First-principles data

1. P63/mmc CuScO2(10-10) on R-3m AgScO2(0001): r2SCAN+rVV10 interface separation energy 0.910 J m⁻², shortest distance across the interface 2.15 angstrom, dipole potential step across the interface -0.331 eV
2. Mo(110) bonded to La2SiO5(−101) (X1 oxyorthosilicate type): r2SCAN+rVV10 (remark: this method failed a lab check: a work of adhesion's change between two substrates) work of interfacial separation per unit area 1.31 J m⁻², adhesion work (no more than twice the surface energy of the metal) 1.31 J m⁻², Young–Dupré contact angle 128 degrees
3. CdO(100) on top of ScPtSb(100): r2SCAN+rVV10 interface separation energy 1.43 J m⁻², shortest distance across the interface 2.03 angstrom
4. P-3m1 Ge2Sb2Te5(0001) on F-43m AlSb(111)B: r2SCAN+rVV10 interface separation energy 0.47 J m⁻², shortest distance across the interface 2.68 angstrom, dipole potential step across the interface -0.27 eV